First-principles data

PET-MAD-S 1.6 (machine-learned potential) predicts that CuPt-ordered In₂PAs has a cell volume V (hexagonal axes) of 324.5 Å³, a number of atoms in the cell of 12 and a volume per atom of 27.04 Å³.
HSE06 predicts that LiZn2ScO4 (space group R-3m) has a volume of the unit cell (hexagonal axes) of 265.2 Å³ and a number of atoms in the cell of 24.
r2SCAN predicts that Ba₃Au₄In₂Ga₂ (space group P3̄m1) has a conventional cell volume (Z = 1) of 315.8 Å³ and a volume per atom of 28.71 Å³.
PET-OMAD-S (machine-learned potential) gives Pd₂Al₃Sn (space group Pn3̄m) a volume of the unit cell (Z = 2) of 218.8 Å³.
r²SCAN+rVV10 predicts that Y₂IrNi (space group P2₁/m) has a cell volume V (Z = 2) of 164.6 Å³.
rev-vdW-DF2 gives SnZnTe₂ (space group P6̄m2) a volume of the unit cell (8 atoms) of 295.5 Å³ and a volume per atom of 36.94 Å³.
r2SCAN predicts that Nb2Mo3 (space group Fmmm) has a cell volume V (Z = 4) of 329.3 Å³.
r2SCAN predicts that KNaAl₂Te₄ (space group I422) has a unit cell volume (16 atoms) of 498.7 Å³ and a volume per atom of 31.17 Å³.
r2SCAN gives Tl₂SnS₃ (space group C2/m) a volume of the conventional unit cell (Z = 4) of 679.0 Å³.
LDA gives Ag2ZrCl6 (space group R-3) a volume of the conventional unit cell (hexagonal axes) of 605.1 Å³, a number of formula units Z of 3 and a volume per atom of 22.41 Å³.
PET-OMat-S (machine-learned potential) predicts that Sr2Cu2MgO2Se2 (space group I4/mmm) has a volume of the unit cell (Z = 2) of 307.5 Å³ and a volume per atom of 17.08 Å³.
PBEsol gives Cs₂MgPbP₂ (space group P4̄m2) a unit cell volume of 189.2 Å³ and a number of atoms in the cell of 6.
PBEsol predicts that Co₅Ni₄ (space group I4/mmm) has a unit cell volume (Z = 2) of 186.3 Å³.
SevenNet-l3i5 (machine-learned potential) gives AgCu2SnSe4 (space group I-42m) a unit cell volume of 397.1 Å³, a number of formula units Z of 2 and a volume per atom of 24.82 Å³.
PBEsol gives ZrS₂ (space group P2₁/c) a volume of the unit cell (12 atoms) of 238.4 Å³.
PET-OMat-S (machine-learned potential) predicts that SmTiGe (space group I4/mmm) has a volume of the conventional unit cell (12 atoms) of 264.6 Å³ and a volume per atom of 22.05 Å³.